Q: What does DFT (r2SCAN) give for Ba2MgB2S6 [C2/m]?
A: The binding energy Eb of the Frohlich hole polaron is 103 meV and the Fröhlich polaron binding energy Ep (electron) is 80 meV.